Simulation summary

DFT (r2SCAN) predicts that amorphous SiO₂/predominantly crystalline HfO₂ with an oxide layer of 75% aluminum and 25% lithium (remark: a learned potential made the glass) has a threshold voltage shift of -0.305 V, a thickness increment Δt of 1.710 Å and an energy per cation with respect to the bulk crystalline oxide of 0.086 eV.